DFT results

At the PBE+D3(BJ) level, an ultrathin sheet of SnS$_{2}$ (tin disulfide) (two layers, parallel, S over Sn) shows a bilayer binding energy of 0.283 J/m2.

At the PBE+D3(BJ) level, a sheet of WS2 (two layers, turned 180°, S over a hollow) shows a bilayer binding energy of 0.488 J/m2.

According to CHGNet 0.3.0+D3(BJ) (machine-learned potential), a sheet of InGaSSe (two layers, turned 180°, Se over a hollow) has a bilayer binding energy of 0.420 J/m2.

At the LDA level, a sheet of Sb2Se2Te (two layers, turned 180°, Se over Se) shows a bilayer binding energy of 0.264 J/m2.